Calculated properties

* LaPdAgAl2 in Cmme, Pb substituting for Al (5-fold site), 1 in 12: BEEF-vdW electronic DOS in a window of about ±0.4 eV centered on the Fermi energy 0.665 states/eV per atom
* Ba3In2O16P4 in P2_1/c: HSE06 high-frequency relative permittivity 2.86, refractive index n 1.69, birefringence magnitude 0.015, reflectivity below the band gap 0.066, electronic part of the polarisability (α_el) 32.3 Å³ per formula unit
* NbSi2Ti3 in Cmmm: r2SCAN V/N 15.7 A^3/atom
* ordered AuBr0.5I0.5 in P4_2cm: MACE-MPA-0+D3(BJ) (machine-learned potential) lowest Γ-point phonon frequency excluding acoustic modes (imaginary reported as negative) 13.85 1/cm
* F6SnZr in P2/c, point defect Sn_i: DD-RSH-CAM (+4/+2) transition level above the valence band 2.22 eV, (+4/+2) transition level below the conduction band 4.35 eV, (+2/0) transition level above the valence band 3.63 eV, (+2/0) transition level below the conduction band 2.95 eV, (0/-1) acceptor level above the valence band 4.87 eV, (0/-1) acceptor level below the conduction band 1.70 eV
* B2CaHfO6 in R-3c: r2SCAN+rVV10 ΔH_f -3.23 eV/atom
* NaBaP3O9 in P212121: r2SCAN shifted to the HSE06 gap zero-frequency electronic refractive index 1.58, high-frequency relative permittivity 2.49, n(589 nm) 1.59, Δn (long-wavelength limit) 0.011, birefringence at 589 nm 0.011, reciprocal dispersive power 80
* Cu3Zr4 in I4/mmm, cell parameters taken from Ti4Cu3: r2SCAN average nearest-neighbor distance 2.576 Å, mean first-shell distance ⟨R⟩ for the Zr site 2.879 Å